First-principles data

Formula  Space group  Case  Theory  Remark  Result
YRuPt  Imma  -  PBEsol+DMFT  -  largest lasting magnetic moment of any d shell in the paramagnetic regime 0.129 Bohr magnetons; largest instantaneous d-electron local moment 1.546 Bohr magnetons; mass enhancement factor 1.125
MnPd₅Bi  P4/mmm  neutral V_Mn, 28-site supercell  PBEsol+DMFT  -  largest lasting magnetic moment of any d shell in the paramagnetic regime 4.201 Bohr magnetons; largest instantaneous d-electron local moment 4.272 Bohr magnetons
Ti₂MnFePt₂Ga₂  P4̄m2  -  PBEsol+DMFT  -  largest lasting magnetic moment of any d shell in the paramagnetic regime 1.132 Bohr magnetons; largest instantaneous d-electron local moment 1.936 Bohr magnetons
CoPt2Cu2  P-3m1  +2.4% uniaxial strain along [0001], other dimensions held  PBEsol+DMFT  -  largest lasting magnetic moment of any d shell in the paramagnetic regime 1.805 Bohr magnetons; largest instantaneous d-electron local moment 1.952 Bohr magnetons
Mg2MnI4Br2  C2/m  -  PBEsol+DMFT  -  largest lasting magnetic moment of any d shell in the paramagnetic regime 4.868 Bohr magnetons; largest instantaneous d-electron local moment 4.881 Bohr magnetons
TaMnSe₅  P2₁/m  uniaxial [010] strain of +0.75%  PBEsol+DMFT  not the ground state  largest lasting magnetic moment of any d shell in the paramagnetic regime 3.672 Bohr magnetons; largest instantaneous d-electron local moment 3.827 Bohr magnetons
RhBiS₂  R3̄m  O_S, substituted fraction x = 1/14  PBEsol+DMFT  -  largest lasting magnetic moment of any d shell in the paramagnetic regime 0.027 Bohr magnetons; largest instantaneous d-electron local moment 1.170 Bohr magnetons
MnHgF₂  C2/m  (001)-plane biaxial strain: +2%  PBEsol+DMFT  -  largest lasting magnetic moment of any d shell in the paramagnetic regime 4.925 Bohr magnetons; largest instantaneous d-electron local moment 4.933 Bohr magnetons
Mn₄CuTe₈  F4̄3m  -  PBEsol+DMFT  -  largest lasting magnetic moment of any d shell in the paramagnetic regime 3.466 Bohr magnetons; largest instantaneous d-electron local moment 3.639 Bohr magnetons
MgNiP  P6₃/mmc  -  PBEsol+DMFT  -  largest lasting magnetic moment of any d shell in the paramagnetic regime 0.068 Bohr magnetons; largest instantaneous d-electron local moment 0.941 Bohr magnetons
bcc elemental iron  -  Ta_Fe, dopant: Ta, 3.12%  PBEsol+DMFT  -  largest lasting magnetic moment of any d shell in the paramagnetic regime 1.827 Bohr magnetons; largest instantaneous d-electron local moment 2.360 Bohr magnetons
V₂OH₂F₂  C2/c  -  PBEsol+DMFT  -  largest lasting magnetic moment of any d shell in the paramagnetic regime 2.001 Bohr magnetons; largest instantaneous d-electron local moment 2.286 Bohr magnetons